compound & symmetry & theory & remark & result \\
\hline
FeW2B2 & Immm, #71 & GGA-PBEsol & - & volume of the unit cell (10 atoms) 101.3 Å³ \\
L12 SnPd3 & Pm-3m, #221 & PBE0 & - & unit cell volume (4 atoms) 63.84 Å³ \\
Al2Ba3Se6 & C2/c, #15 & r2SCAN+rVV10 & - & conventional cell volume 1322 Å³; number of formula units Z 4 \\
La8O4SeS7 & P1, #1 & GGA-PBEsol & - & unit cell volume 443.1 Å³; number of atoms in the cell 20; volume per atom 22.15 Å³ \\
Sn2CSi9 & P3, #143 & MACE-MPA-0 (machine-learned potential) & - & volume of the conventional unit cell 245.5 Å³; number of atoms in the cell 12; volume per atom 20.46 Å³ \\
YCrO3 (yttrium chromite) & C2/c, #15 & r2SCAN+U & - & volume of the conventional unit cell 441.2 Å³; number of atoms in the cell 40 \\
Pt4Cu3Sb & I4/mmm & r²SCAN & - & volume of the conventional unit cell (16 atoms) 232.0 Å³ \\
InZn2AgO4 & I-42m, #121 & DFT-LDA & - & unit-cell volume (Z = 2) 210.5 Å³; volume per atom 13.16 Å³ \\
Zr3Fe2Co & P4/mmm & r²SCAN & - & unit cell volume 98.70 Å³; number of formula units Z 1 \\
CuCoTi2 & P21/m, #11 & PET-OMat-S (machine-learned potential) & - & volume of the unit cell 111.2 Å³; number of formula units Z 2; volume per atom 13.90 Å³ \\
W4Zn3MgO16 & C2, #5 & PET-OMAD-S (machine-learned potential) & - & unit cell volume 525.5 Å³; number of atoms in the cell 48; volume per atom 10.95 Å³ \\
TiHfZr2Ba4O12 & I4mm, #107 & r²SCAN & - & unit cell volume 569.4 Å³; number of formula units Z 2; volume per atom 14.24 Å³ \\
Ga8Pt6Si & R-3, #148 & r2SCAN+rVV10 & - & unit-cell volume (hexagonal axes, 45 atoms) 723.3 Å³ \\
L12 PtPd3 & Pm-3m & PET-OMAD-S (machine-learned potential) & - & unit cell volume (4 atoms) 58.44 Å³ \\
Hg3Cd4S6Se & R3m, #160 & r²SCAN & - & unit cell volume (hexagonal axes) 1098 Å³; number of formula units Z 3; volume per atom 26.13 Å³ \\
Hf3Nb5C7N & Amm2 & GGA-PBE & - & conventional cell volume 372.2 Å³; number of formula units Z 2 \\
ScGe2NbO8 & I-4, #82 & CAM-B3LYP & - & unit-cell volume (24 atoms) 239.6 Å³ \\
Ti4TaV3C4 & R3m & PET-OMAD-S (machine-learned potential) & - & unit cell volume (hexagonal axes, 36 atoms) 438.7 Å³ \\
SnGe & R-3m, #166 & GFN1-xTB (tight binding) & - & unit-cell volume (hexagonal axes) 343.7 Å³; number of formula units Z 6 \\
K3OCl & Pnma & r2SCAN+rVV10 & - & unit cell volume 522.8 Å³; number of formula units Z 4 \\
Mn6V5Si & Cmmm, #65 & r²SCAN & doubtful & unit cell volume 316.1 Å³; number of formula units Z 2 \\
InLuYO2 & I4mm, #107 & GGA-PBEsol & - & unit cell volume 194.7 Å³; number of formula units Z 2 \\
Nd4TeSe5 & I-4, #82 & r²SCAN & - & unit cell volume 2216 Å³; number of formula units Z 8 \\
VNbN3 & Cmcm, #63 & r²SCAN & - & unit cell volume (Z = 4) 189.0 Å³ \\
AuBaO2 & C2/m, #12 & PET-OMAD-S (machine-learned potential) & - & unit cell volume 282.3 Å³; number of formula units Z 4 \\
Ni4PdCo & P4mm, #99 & r2SCAN+rVV10 & - & conventional cell volume 67.57 Å³; number of formula units Z 1 \\
Li3LaAs2 & P-3m1 & HSE & - & unit cell volume (Z = 1) 114.7 Å³; volume per atom 19.11 Å³ \\
Yb2RaF8 & C2/m, #12 & r²SCAN & - & unit cell volume (22 atoms) 308.7 Å³ \\
Zn3Sr5 & P4/mmm, #123 & r²SCAN & - & unit-cell volume 283.3 Å³; number of formula units Z 1; volume per atom 35.41 Å³ \\
CdNaSb & Pnma, #62 & GGA-PBEsol & - & unit cell volume (Z = 4) 315.9 Å³; volume per atom 26.32 Å³ \\
C15 Al2Ca & - & DFT-LDA & - & volume of the unit cell (Z = 8) 482.5 Å³ \\
Ca2IrO3 & Immm & r²SCAN & - & unit-cell volume 157.1 Å³; number of atoms in the cell 12; volume per atom 13.09 Å³ \\